According to SCAN+rVV10, IrNb6Pt (#200) has a unit cell volume (Z = 1) of 134.3 Å³ and a volume per atom of 16.79 Å³.
According to r2SCAN meta-GGA, Rb2LiAlH6 (Fm-3m) has a cell volume V (Z = 4) of 525.3 Å³.
According to DFT (PBE), lanthanum oxybromide (#129) has a unit cell volume (6 atoms) of 148.1 Å³ and a volume per atom of 24.69 Å³.
At the PET-MAD-S 1.6 (machine-learned potential) level, silver bismuth sulfide (#160) shows a volume of the conventional unit cell (hexagonal axes) of 328.2 Å³, a number of formula units Z of 3 and a volume per atom of 27.35 Å³.